When HfRuPtSi$_{2}$ (I-4m2) is calculated with PET-OMat-S (machine-learned potential), the cell volume V (10 atoms) is 156.5 Å³.
When TiRuP (P-62m) is calculated with r²SCAN, the cell volume V (9 atoms) is 122.9 Å³.
When Hf$_{2}$RuPt (Fm-3m) is calculated with r²SCAN, the cell volume V is 281.0 Å³ and the number of formula units Z is 4.
We ran r²SCAN on LaIr$_{2}$Zn$_{2}$ (P4/mmm) and found that its cell volume V is 94.55 Å³ and its number of formula units Z is 1.
When AcCu (Pnma) is calculated with r²SCAN, the cell volume V (8 atoms) is 221.6 Å³.
We ran GGA-PBEsol on Li$_{2}$SrTaNbO$_{7}$ (P4/mmm) and found that its cell volume V is 281.7 Å³, its number of formula units Z is 2 and its volume per atom is 11.74 Å³.
We ran HSE06 on MgNi2Te3 (P6322) and found that its cell volume V (Z = 2) is 246.7 Å³.
We ran GGA-PBEsol on PbCd2S3 (P3m1) and found that its cell volume V (12 atoms) is 331.7 Å³.
We ran PET-OMAD-S (machine-learned potential) on HfSi (hafnium monosilicide) (Cmcm) and found that its cell volume V (8 atoms) is 133.7 Å³.
We ran GGA-PBEsol on Cs$_{4}$PdPtH$_{4}$ (Cmmm) and found that its cell volume V (Z = 2) is 503.3 Å³.
When Fe$_{6}$AuSn$_{4}$ (R-3m) is calculated with GGA-PBEsol, the cell volume V (hexagonal axes) is 511.6 Å³, the number of formula units Z is 3 and the volume per atom is 15.50 Å³.
We ran LDA on Pt$_{3}$Li$_{3}$ZnGe (Pmm2) and found that its cell volume V (8 atoms) is 108.4 Å³ and its volume per atom is 13.55 Å³.
When vacancy-ordered double perovskite cesium platinum iodide is calculated with revTPSS, the cell volume V (36 atoms) is 1551 Å³.
When Ti$_{3}$Te$_{2}$ (I4/mmm) is calculated with rVV10, the cell volume V (Z = 2) is 225.1 Å³.
We ran r²SCAN on BaYAgTe$_{3}$ (Cmcm) and found that its cell volume V is 786.8 Å³ and its number of atoms in the cell is 24.
We ran PET-OMat-S (machine-learned potential) on CrRh (Pmma) and found that its cell volume V (Z = 2) is 51.28 Å³.
We ran SCAN+rVV10 on Cd2OSe (I-42d) and found that its cell volume V is 342.5 Å³ and its number of atoms in the cell is 16.
When rock-salt magnesium sulfide (Fm-3m) is calculated with LAK, the cell volume V is 141.2 Å³, the number of atoms in the cell is 8 and the volume per atom is 17.65 Å³.
We ran GGA-PBEsol on La$_{4}$AsP$_{3}$ (Pm-3m) and found that its cell volume V is 217.3 Å³, its number of atoms in the cell is 8 and its volume per atom is 27.16 Å³.
When AgCuBi (I4/mmm) is calculated with PBEsol+D3(BJ), the cell volume V is 222.7 Å³ and the number of formula units Z is 4.
When Ga3AlN2As2 (Cmm2) is calculated with MACE-MPA-0 (machine-learned potential) (remark: doubtful: it relaxed to a cell whose proportions differ from the given one's by over 8%), the cell volume V is 265.7 Å³, the number of atoms in the cell is 16 and the volume per atom is 16.61 Å³.
We ran r²SCAN on Ba2Sr3CaMg2Si4O16 (P3m1) and found that its cell volume V is 362.0 Å³, its number of formula units Z is 1 and its volume per atom is 12.93 Å³.
We ran GGA-PBEsol on BeSnPAs (I2$_{1}$2$_{1}$2$_{1}$) and found that its cell volume V (Z = 4) is 330.8 Å³.
When NbCu (P-6m2) is calculated with MACE-MPA-0 (machine-learned potential), the cell volume V (Z = 1) is 31.65 Å³ and the volume per atom is 15.82 Å³.